Computed values

When ordered Ta0.8Nb0.2 (I4/m) is calculated with r2SCAN meta-GGA, the G is 59.0 GPa, the Young's modulus E is 161 GPa, the Poisson ratio is 0.36, the ρ_calc is 15 g cm⁻³, the B is 198 GPa and the elastic anisotropy index Aᵁ is 0.02.
When CaMg4Te5 (I4/mmm) is calculated with r2SCAN+rVV10, the G is 32 GPa and the Young's modulus E is 79 GPa.
We ran r2SCAN+rVV10 on CuNbO3 (C2/m) and found that its G is 26 GPa and its Young's modulus E is 68 GPa.
When Ca2MnO3 (I4/mmm) is calculated with r2SCAN+U, the G is 79.3 GPa, the Young's modulus E is 196 GPa, the Poisson ratio is 0.24, the ρ_calc is 3.94 g cm⁻³, the B is 125 GPa and the elastic anisotropy index Aᵁ is 0.01.